Crystal, Symmetry, Method, Result
Mn7P6O24, P-1, DFT-r2SCAN, volume of the unit cell 425.9 Å³; number of formula units Z 1
ordered Mg0.25Zn0.75Se, I-42m, DFT-HSE06, volume of the unit cell 383.0 Å³; number of atoms in the cell 16
Ga3LiTe5, P213, r²SCAN+rVV10, volume of the unit cell 1051 Å³; number of atoms in the cell 36
In3AlGa4As6Sb2, Cm, PET-MAD-S 1.6 (machine-learned potential), volume of the unit cell (32 atoms) 844.6 Å³